r2SCAN predicts that Cs2BrCl (space group R-3m, no. 166) has a density of 3.45 g/cm³, an energy above competing phases of 7 meV/atom and a cohesive energy of 3.13 eV/atom.
r2SCAN+rVV10 predicts that BaAg2Se2 (space group P-3m1, no. 164) has a density of 6.48 g/cm³ and a cohesive energy of 3.82 eV/atom.
r2SCAN+rVV10 predicts that RbScSnO4 (space group Pmn21, no. 31) has a density of 4.51 g/cm³ and a cohesive energy of 5.41 eV/atom.
r2SCAN gives BaY2NiO5 (space group P4/mbm, no. 127) a density of 6.38 g/cm³, an energy above competing phases of 1 meV/atom and a cohesive energy of 6.30 eV/atom.
r2SCAN+rVV10 gives ThSnO3 (space group P4/nmm, no. 129) a density of 8.37 g/cm³, an energy above competing phases of 52 meV/atom and a cohesive energy of 6.77 eV/atom.
rev-vdW-DF2 predicts that Tl2CuPS4 (space group C222, no. 21) has a density of 6.01 g/cm³ and an energy above competing phases of 49 meV/atom.
r2SCAN gives Th3SiN (space group Cmcm, no. 63) a density of 10.49 g/cm³, a cohesive energy of 6.40 eV/atom and a states at Fermi level of 0.656 per eV per atom.
r2SCAN predicts that Na2FeCuAs2 (space group P-4m2, no. 115) has a density of 4.64 g/cm³ and a cohesive energy of 3.16 eV/atom.
r2SCAN gives TeSe3O8 (space group Pm, no. 6) a density of 4.55 g/cm³, an energy above competing phases of 25 meV/atom and a cohesive energy of 3.49 eV/atom.
As measured, SeO2 (downeyite, P42/mbc) has a density of 4.161 g/cm³ (X-ray). r2SCAN+rVV10 predicts that SeO2 (space group Cmce, no. 64) has a density of 3.77 g/cm³, an energy above competing phases of 34 meV/atom and a cohesive energy of 3.52 eV/atom.
r2SCAN+rVV10 predicts that BaMg2SnBi (space group P4/nmm, no. 129) has a density of 5.65 g/cm³, an energy above competing phases of 77 meV/atom, a cohesive energy of 2.99 eV/atom and a states at Fermi level of 0.10 per eV per atom.
r2SCAN+rVV10 gives Cs2NbOBr5 (space group I4mm, no. 107) a density of 4.32 g/cm³, an energy above competing phases of 2 meV/atom and a cohesive energy of 3.88 eV/atom.
r2SCAN predicts that CeRu2B2C (space group I4/mmm, no. 139) has a density of 8.29 g/cm³, an energy above competing phases of 107 meV/atom, a cohesive energy of 6.49 eV/atom and a states at Fermi level of 0.78 per eV per atom.
PBEsol gives SrTcRhSi2 (space group I-4m2, no. 119) a density of 6.38 g/cm³ and a states at Fermi level of 0.31 per eV per atom.
As measured, Ti2O3 (hexagonal, R-3c) has a density of 4.6 g/cm³ (theoretical density). r2SCAN+U gives Ti2O3 (space group C2/c, no. 15) a density of 4.40 g/cm³.
r2SCAN+rVV10 gives Ba2CdSb2 (space group Ibam, no. 72) a density of 5.57 g/cm³, an energy above competing phases of 6 meV/atom and a cohesive energy of 3.34 eV/atom.
r2SCAN+rVV10 predicts that KICl2 (space group Pnma) has a density of 3.25 g/cm³, an energy above competing phases of 9 meV/atom and a cohesive energy of 2.55 eV/atom.
In experiments on NiSe (R3m), the density is 7.114 g/cm³ (γ, millerite type, powder, X-ray). In experiments on NiSe (phase not stated), the cohesive energy is 728 kJ/mol (heats of formation). r2SCAN predicts that millerite-type NiSe has a density of 7.15 g/cm³, a cohesive energy of 3.93 eV/atom and a states at Fermi level of 0.39 per eV per atom.
PBEsol gives Li8SO3 (space group Pm-3m, no. 221) a density of 1.927 g/cm³, a mean distance to the nearest neighbour of 2.092 Å, a lattice constant a of 4.888 Å, a mean distance from O to its 8 nearest neighbours of 2.079 Å and a mean distance from S to its 8 nearest neighbours of 2.240 Å.
r2SCAN predicts that LaNiSi2 (space group Cmcm, no. 63) has a density of 5.85 g/cm³, a cohesive energy of 5.31 eV/atom and a states at Fermi level of 0.41 per eV per atom.
r2SCAN+U predicts that CdNiF5 (space group C2/c, no. 15) has a density of 4.77 g/cm³ and an energy above competing phases of 13 meV/atom.
Measurements on FeCl2 (hexagonal, R-3m) find a density of 3.16 g/cm³ (298 K). r2SCAN+U predicts that FeCl2 (space group C2/m) has a density of 3.06 g/cm³ and an energy above competing phases of -245 meV/atom.
PBEsol predicts that Mg2RhPd (space group Fm-3m, no. 225) has a density of 7.16 g/cm³ and a states at Fermi level of 0.26 per eV per atom.
r2SCAN gives MnCrO4 (space group Cmmm, no. 65) a density of 5.08 g/cm³, an energy above competing phases of 21 meV/atom, a cohesive energy of 5.09 eV/atom and a states at Fermi level of 0.14 per eV per atom.
r2SCAN predicts that Y3B4F2 (space group Immm) has a density of 4.92 g/cm³, an energy above competing phases of 76 meV/atom, a cohesive energy of 5.99 eV/atom and a states at Fermi level of 0.29 per eV per atom.
r2SCAN gives KAgLu2Se4 (space group Imma, no. 74) a density of 6.64 g/cm³, an energy above competing phases of 61 meV/atom and a cohesive energy of 4.42 eV/atom.
r2SCAN predicts that Ce2Rh2In (space group P4/mbm) has a density of 9.25 g/cm³, a cohesive energy of 5.06 eV/atom and a states at Fermi level of 1.33 per eV per atom.
r2SCAN+rVV10 predicts that LiMnSb (space group P4/nmm, no. 129) has a density of 4.94 g/cm³, an energy above competing phases of -63 meV/atom and a cohesive energy of 3.12 eV/atom.
r2SCAN+rVV10 predicts that LiBiSb2 (space group P4/nmm, no. 129) has a density of 7.23 g/cm³, a cohesive energy of 2.59 eV/atom and a states at Fermi level of 0.35 per eV per atom.
r2SCAN predicts that RbScCl2F2 (space group P4/mmm, no. 123) has a density of 2.85 g/cm³ and a cohesive energy of 4.74 eV/atom.
r2SCAN+rVV10 gives TlF2 (space group P21/c, no. 14) a density of 7.93 g/cm³ and a cohesive energy of 3.39 eV/atom.
r2SCAN predicts that BaSi5PN9 (space group Cm, no. 8) has a density of 3.84 g/cm³, an energy above competing phases of 28 meV/atom and a cohesive energy of 5.73 eV/atom.